compound, symmetry, system, method, remark, result, measured
Ca2MgS3, "P-3m1, No. 164", -, DFT-r2SCAN, -, strongest infrared line wavenumber 236 cm-1; integrated IR intensity (strongest peak) 1384 km/mol; total intensity of the IR-active modes 2946 km/mol; maximum polar-mode LO frequency ω_LO 368 cm-1, -
CsRbNaAlH6, "F-43m, No. 216", -1% biaxial strain parallel to (001), DFT-r2SCAN, -, calculated E_g^dir 3.200 eV, -
Ag2HgSnTe3S, "Cm, No. 8", -, r²SCAN+rVV10, -, minimum Sn–S interatomic distance 2.44 Å; minimum Ag–S interatomic distance 2.49 Å; minimum Ag–Te interatomic distance 2.75 Å; minimum Hg–S interatomic distance 2.75 Å, -
As3PS6, "Pm, No. 6", -, vdW-DF3-opt2, -, harmonic average of the effective mass of holes over crystal directions 0.567 m0, -
Zr3Pt4As4, "I-42m, No. 121", -, PET-OMAD-S (machine-learned potential), -, frequency of the lowest Γ-point optical mode (negative values denote imaginary frequencies) 67.71 cm-1; mean phonon thermal conductivity κ_ph at a temperature of 300 K 2.571 W/m·K; lattice thermal conductivity perpendicular to the c axis at 300 K 2.680 W/m·K; lattice thermal conductivity in the c direction at 300 K 2.354 W/m·K; isotropic average of the lattice thermal conductivity tensor at 300 K in the absence of isotopic disorder 2.581 W/m·K, -
YCu2ScTe4, "P2/m, No. 10", -, r²SCAN+rVV10, -, formation energy -0.97 eV/atom, -
GdAu2Zn3, P6/mmm, -, DFT-r2SCAN, -, product of resistivity and electron mean free path along the least favourable axis 16.4 ×10⁻¹⁶ Ω m²; current spin polarisation P -24 %, -
hexagonal YGaO3, "P63cm, No. 185", -, DFT-r2SCAN, -, incompressibility 174 GPa, -
Ti2NbAl2, "Pmn21, No. 31", -, DFT-r2SCAN, -, maximum local magnetic moment 0.43 Bohr magnetons; μ_0M_s 0.00 T; absolute spin polarisation at the Fermi level 0.00 %; energy gain of the FM state over the most stable alternative spin configuration -5 meV per magnetic atom, -
Mg2Ir3In, Cmmm, -, DFT-r2SCAN, -, spectral extent of optical hyperbolicity 0.00 eV; average interband dielectric loss factor ε″ over the 800–2500 nm band 11, -
CuPtB2, "I-4m2, No. 119", under 4.5 GPa, DFT-PBEsol, -, frequency of the lowest Γ-point optical mode (negative values denote imaginary frequencies) 107.3 cm-1, -
NiBi2, C2/m, +1.6% uniaxial strain along [001], HISS, -, calculated bandgap energy 0.00 eV, -
Ti5WMn6, "Cmmm, No. 65", -, DFT-r2SCAN, -, calculated bandgap energy 0.00 eV, -
ordered Sb2Se0.75S2.25, "P-1, No. 2", (001)-oriented surface, r²SCAN+rVV10, -, surface formation energy 0.23 J/m^2, -
RbLaSeS, R3m, -, r²SCAN+rVV10, -, average QTAIM atomic volume of Rb 28.9 Å^3; average QTAIM atomic volume of La 22.1 Å^3; average QTAIM atomic volume of Se 40.4 Å^3; average QTAIM atomic volume of S 36.5 Å^3, -
zinc-blende CdSe, F-43m, -, DFT-HSE06, -, calculated bandgap energy 1.51 eV, "band gap 1.7 eV (zincblende, 300 K)"
Ag4Zn2Al5, C2/m, -, DFT-r2SCAN, -, formation energy -0.01 eV/atom, -
HfZrIr2As2, Pm, -, DFT-r2SCAN, -, ⟨q_Bader⟩(Hf) 1.80 e; ⟨q_Bader⟩(Zr) 1.74 e; ⟨q_Bader⟩(Ir) -1.34 e; ⟨q_Bader⟩(As) -0.43 e, -
Ni3Au2Zn4, "C2/m, No. 12", -, DFT-r2SCAN, -, shear modulus of elasticity 46.3 GPa; E-modulus 127 GPa; Poisson's ratio (μ) 0.37; ρ 11.6 g/cc; bulk modulus of elasticity 159 GPa; universal anisotropy index A^U 1.6, -
CuInTeS, "Cc, No. 9", -, r²SCAN+rVV10, -, magnitude of the S quadrupole coupling constant 9.37 MHz; highest ν_NQR(S) 5.33 MHz, -
Pd72CuSi23, "P1, No. 1", -, DFT-r2SCAN, -, magnetization M 0.00 Bohr magnetons per atom, -
Cd4Te3Se, P-43m, Te vacancy, r²SCAN+rVV10 with HSE06 band edges, further charges may be stable, "zero-phonon energy for electron capture at a centre of charge +1 1.05 eV; mean energy of the phonons coupled to electron capture by a center of charge +1 11 meV; classical NMP barrier (e⁻ capture, initial charge state +1) 0.02 eV", -
Pm-3m RuAl(100) on Cmc21 Ag2GeS3(110), -, -, r²SCAN+rVV10, -, shortest interatomic distance across the interface 2.27 Å; interfacial dipole energy -0.905 eV, -
La3NiInS7, "P63, No. 173", T/K = 300, DFT-r2SCAN, -, cubic-to-harmonic force ratio in percent at classical thermal displacements 19; 100 × τ_4ph⁻¹/τ_total⁻¹ for heat-carrying modes 5; tunnelling contribution as a percentage of thermal conductivity 16, -
Ni3Te4, "C2/m, No. 12", -, DFT-r2SCAN, -, average QTAIM atomic volume of Ni 12.4 Å^3; average QTAIM atomic volume of Te 26.4 Å^3, -
InSnTe, "R-3m, No. 166", conduction electrons, HSE06 + SOC, -, Seebeck coefficient S at T = 300 K and doping concentration 1e+18 cm⁻³ -132 μV/K; Seebeck coefficient S at T = 300 K and doping concentration 1e+19 cm⁻³ -47 μV/K; Seebeck coefficient S at T = 300 K and doping concentration 1e+20 cm⁻³ -76 μV/K, -
Cd(0001) [P63/mmc] deposited on SrGeTeO6(0001) [P312], -, -, r²SCAN+rVV10, this method failed a lab check: work of separation, work of separation 0.63 J/m^2, -
Y2Rh6BC, "Fm-3m, No. 225", -, DFT-r2SCAN, -, spectral position of the reflectivity minimum 580 nm; reflectance at the dip minimum 52 %, -
Sc6FeIn2, P-62m, -, DFT-r2SCAN, -, MFA critical temperature T_c 674 K; θ_CW 674 K; energy width of the spin-wave spectrum 239 meV, -
Sr2BiVO6, "Cmc21, No. 36", -, DFT-r2SCAN, -, calculated direct gap E_g^dir 3.37 eV; calculated band gap with SOC 3.18 eV, -
NH4In(HPO3)2, "P63mc, No. 186", -, r²SCAN and r²SCAN+rVV10, -, refractive index n_⊥ for polarisation normal to c 1.626; refractive index for polarisation parallel to the c-axis 1.558, -
LaTa2Ru3, "P4/mmm, No. 123", "(110)-oriented surface, 6.6 Å thick", DFT-r2SCAN, -, surface formation energy 2.05 J/m^2, -